Calculated properties

At the r2SCAN+U level, trigonal Cr₃TlO₈ (P-3) shows an ab-plane hole mass of 2.6 m_e and a hole effective mass along c of 35 m_e. According to r2SCAN+rVV10, monoclinic PuHgBr₆ (C2/m) has a b-axis hole effective mass of 0.93 m_e, an effective hole mass m_h parallel to [101] of 1.1 m_e and an effective hole mass m_h parallel to [10−1] of 12 m_e.